[HSE06 + SOC] CuAlZrS4 (Imma), hole-type charge carriers: peak relaxation-time-normalized power factor at room temperature = 15 ×10¹⁰ W/(m K² s), peak relaxation-time-normalized power factor at 600 K = 36 ×10¹⁰ W/(m K² s), peak relaxation-time-normalized power factor at 900 K = 58 ×10¹⁰ W/(m K² s)
[HSE06 + SOC] AgVTeO6 (P-31c), hole-type charge carriers: peak relaxation-time-normalized power factor at room temperature = 14 ×10¹⁰ W/(m K² s), peak relaxation-time-normalized power factor at 600 K = 26 ×10¹⁰ W/(m K² s), peak relaxation-time-normalized power factor at 900 K = 31 ×10¹⁰ W/(m K² s)